DFT results

Compound	Symmetry	Case	Theory	Debye characteristic temperature from elastic data [K]
ordered Ba<sub>0.5</sub>Sr<sub>0.5</sub>PbS<sub>2</sub>	P2/m	keeping the BaSrPb<sub>2</sub>Se<sub>4</sub> lattice	PBEsol	225.6
ordered ZnSn<sub>0.5</sub>Si<sub>0.5</sub>Sb<sub>0.5</sub>As<sub>1.5</sub>	P1	-	PBEsol	289.5